First-principles data

Au5Sb2 (space group R-3m) by rev-vdW-DF2 => unit cell volume (hexagonal axes) 457.4 Å³, number of formula units Z 3
FrNa₂SbS₄ (space group I4̄2m) by r2SCAN => conventional cell volume 493.7 Å³, number of formula units Z 2
SrScAgTe₃ (space group Cmcm) by BLYP => conventional cell volume (24 atoms) 751.6 Å³
As₂TeSeBr₂ (space group P1) by rVV10 => unit cell volume 348.4 Å³, number of atoms in the cell 12
BaSc2Se4 (space group Pnma) by r2SCAN => volume of the unit cell 727.4 Å³, number of formula units Z 4
Ti₄Pd₄Au₃ (space group I4/mmm) by PBEsol => volume of the unit cell 344.0 Å³, number of formula units Z 2, volume per atom 15.63 Å³
Tl₄Hg₃O₄ (space group P2/m) by r2SCAN => unit cell volume (Z = 1) 261.0 Å³
RbK₃Te₂Br₈I₄ (space group Pm) by r2SCAN => unit cell volume 690.4 Å³, number of formula units Z 1